Computed values

crystal & symmetry & functional & remark & energy relative to the C2/m structure [meV/atom] \\
\hline
In3Au & P6_3/mmc & RPBE+D3 & doubtful: it includes the strain energy of another functional's geometry & 47.67 \\